Computed values

According to r2SCAN with spin–orbit coupling, mobile holes (h⁺) in Li3Sc(BO3)2 (P2_1/c) has a Seebeck coefficient at 300 K (doping 1e+18 per cm³) of 706 μV/K, a Seebeck coefficient at 300 K (doping 1e+19 per cm³) of 508 μV/K, a Seebeck coefficient at 300 K (doping 1e+20 per cm³) of 314 μV/K and a Seebeck coefficient at 300 K (doping 1e+21 per cm³) of 141 μV/K.
At the HSE06 with spin–orbit coupling level, conduction-band electrons in TlHgAsS3 (Cmce) shows a Seebeck coefficient at 300 K (doping 1e+18 per cm³) of -424 μV/K, a Seebeck coefficient at 300 K (doping 1e+19 per cm³) of -231 μV/K and a Seebeck coefficient at 300 K (doping 1e+20 per cm³) of -78 μV/K.
At the HSE06 with spin–orbit coupling level, mobile holes (h⁺) in LuCuO2 (P6_3/mmc) shows a Seebeck coefficient at 300 K (doping 1e+18 per cm³) of 774 μV/K, a Seebeck coefficient at 300 K (doping 1e+19 per cm³) of 576 μV/K, a Seebeck coefficient at 300 K (doping 1e+20 per cm³) of 378 μV/K and a Seebeck coefficient at 300 K (doping 1e+21 per cm³) of 183 μV/K.
According to r2SCAN with spin–orbit coupling, mobile holes (h⁺) in AgInTeS (Cc) (remark: The undoped crystal's own electrons and holes change the coefficient by 10 μV/K or more up to 10¹⁹ per cm³ at 900 K, and the second set's often at heavier doping and lower temperature too. Those values, of which some even have their sign reversed, hang on the gap, and on giving electrons and holes the same relaxation time. r2SCAN usually makes a gap too narrow. HSE06 gives these bands a gap of 1.09 eV) has a Seebeck coefficient at 300 K (doping 1e+18 per cm³) of 415 μV/K, a Seebeck coefficient at 300 K (doping 1e+19 per cm³) of 235 μV/K, a Seebeck coefficient at 300 K (doping 1e+20 per cm³) of 122 μV/K and a Seebeck coefficient at 300 K (doping 1e+21 per cm³) of 59 μV/K.
At the r2SCAN with spin–orbit coupling level, mobile holes (h⁺) in CsAuTe (Pmma) shows a Seebeck coefficient at 300 K (doping 1e+18 per cm³) of 466 μV/K, a Seebeck coefficient at 300 K (doping 1e+19 per cm³) of 274 μV/K, a Seebeck coefficient at 300 K (doping 1e+20 per cm³) of 125 μV/K and a Seebeck coefficient at 300 K (doping 1e+21 per cm³) of 35 μV/K.
At the HSE06 with spin–orbit coupling level, conduction-band electrons in CuPtRhS4 (Imma) shows a Seebeck coefficient at 300 K (doping 1e+18 per cm³) of -527 μV/K, a Seebeck coefficient at 300 K (doping 1e+19 per cm³) of -331 μV/K, a Seebeck coefficient at 300 K (doping 1e+20 per cm³) of -153 μV/K and a Seebeck coefficient at 300 K (doping 1e+21 per cm³) of -46 μV/K.
According to r2SCAN with spin–orbit coupling, mobile holes (h⁺) in SrZnCl4 (I4_1/a) has a Seebeck coefficient at 300 K (doping 1e+18 per cm³) of 698 μV/K, a Seebeck coefficient at 300 K (doping 1e+19 per cm³) of 500 μV/K, a Seebeck coefficient at 300 K (doping 1e+20 per cm³) of 308 μV/K and a Seebeck coefficient at 300 K (doping 1e+21 per cm³) of 137 μV/K.
According to HSE06 with spin–orbit coupling, holes in CaP (P-62m) has a Seebeck coefficient at 300 K (doping 1e+18 per cm³) of 447 μV/K, a Seebeck coefficient at 300 K (doping 1e+19 per cm³) of 258 μV/K, a Seebeck coefficient at 300 K (doping 1e+20 per cm³) of 106 μV/K and a Seebeck coefficient at 300 K (doping 1e+21 per cm³) of 27 μV/K.
According to HSE06 with spin–orbit coupling, electrons in CaGe3S4 (Cmcm) has a Seebeck coefficient at 300 K (doping 1e+18 per cm³) of -391 μV/K, a Seebeck coefficient at 300 K (doping 1e+19 per cm³) of -206 μV/K, a Seebeck coefficient at 300 K (doping 1e+20 per cm³) of -88 μV/K and a Seebeck coefficient at 300 K (doping 1e+21 per cm³) of -59 μV/K.
According to r2SCAN with spin–orbit coupling, conduction-band electrons in thorium triselenide (P2_1/m) has a Seebeck coefficient at 300 K (doping 1e+18 per cm³) of -558 μV/K, a Seebeck coefficient at 300 K (doping 1e+19 per cm³) of -363 μV/K, a Seebeck coefficient at 300 K (doping 1e+20 per cm³) of -183 μV/K and a Seebeck coefficient at 300 K (doping 1e+21 per cm³) of -45 μV/K.
According to HSE06 with spin–orbit coupling, electrons in Ba2HfS4 (I4/mmm) has a Seebeck coefficient at 300 K (doping 1e+18 per cm³) of -447 μV/K, a Seebeck coefficient at 300 K (doping 1e+19 per cm³) of -249 μV/K and a Seebeck coefficient at 300 K (doping 1e+20 per cm³) of -68 μV/K.
At the r2SCAN with spin–orbit coupling level, conduction-band electrons in Sb2OSeS (C2/m) shows a Seebeck coefficient at 300 K (doping 1e+18 per cm³) of -465 μV/K, a Seebeck coefficient at 300 K (doping 1e+19 per cm³) of -275 μV/K, a Seebeck coefficient at 300 K (doping 1e+20 per cm³) of -122 μV/K and a Seebeck coefficient at 300 K (doping 1e+21 per cm³) of -18 μV/K.